Computed values

When a ZrIr2 contact on SiGe(110) is calculated with r²SCAN, the energy per unit interface area is 0.25 J/m2. When the hexagonal TaB2(0001)/palmierite-type Ba3P2O8(0001) interface is calculated with r²SCAN+rVV10, the minimum interfacial distance is 3.44 Å and the interface dipole Δ is 1.81 eV. When NaAg3HfSe4 (#215) is calculated with r²SCAN+rVV10, the me* (DOS) is 0.29 m_0, the conduction band effective density of states Nc at room temperature is 3.8e+18 cm⁻³, the energy separation between the two lowest conduction bands is 1.10 eV, the hole eff. mass is 0.78 m_0, the hole DOS effective mass is 1.9 m_0 and the VB effective density of states at room temperature is 6.3e+19 cm⁻³. When KBe4SbO7 (#186) is calculated with HSE, the theoretical minimum direct band gap is 5.53 eV, the theoretical SOC-corrected band gap is 5.54 eV and the theoretical smallest direct gap including spin–orbit coupling (SOC) is 5.54 eV. We ran HSE06+SOC on hole carriers in SrPt4P6 (#15) and found that its max. power factor/τ (T = 300 K) is 17 ×10¹⁰ W/(m K² s), its max. power factor/τ (T = 600 K) is 36 ×10¹⁰ W/(m K² s) and its max. power factor/τ (T = 900 K) is 52 ×10¹⁰ W/(m K² s). We ran r²SCAN on glassy Zr50Ta10Si5N35 (at.%) (remark: a learned potential made the glass) and found that its isochoric specific heat capacity from harmonic phonons at 100 K is 0.154 kJ/(kg K), its isochoric specific heat capacity from harmonic phonons at 150 K is 0.215 kJ/(kg K), its isochoric specific heat capacity from harmonic phonons at 200 K is 0.255 kJ/(kg K), its isochoric specific heat capacity from harmonic phonons at 250 K is 0.282 kJ/(kg K), its isochoric specific heat capacity from harmonic phonons at room temperature is 0.300 kJ/(kg K) and its isochoric specific heat capacity from harmonic phonons at 400 K is 0.322 kJ/(kg K). We ran r²SCAN on TaNi2Al (#225) (+0.5% biaxial strain in the (001) plane) and found that its lowest zone-center optical phonon frequency (negative if imaginary) is 124.6 1/cm. We ran PET-OMAD-S (machine-learned potential) on Ca5PdAg4 (P4/mmm) and found that its lowest zone-center optical phonon frequency (negative if imaginary) is 39.19 1/cm. When CaMgCl4 (#10) is calculated with r²SCAN+rVV10, the K0 is 35 GPa. When DyRuSi (#62) is calculated with r²SCAN, the ΔEf is -0.89 eV atom⁻¹. We ran r²SCAN+D3(BJ) on ε-indium monoselenide and found that its average volume per atom is 29.6 A^3/atom. We ran r²SCAN on MgGa2TiO6 (#146) and found that its longitudinal piezoelectric e constant maximised over direction is 0.80 C/m2, its largest longitudinal piezoelectric modulus d is 5.3 pC/N, its largest piezoelectric shear constant d is 12.1 pC/N, its magnitude of the piezoelectric charge constant under hydrostatic pressure is 0.7 pC/N, its largest longitudinal piezoelectric voltage constant is 32.9 mV m/N and its maximum k_t² is 1.2 %.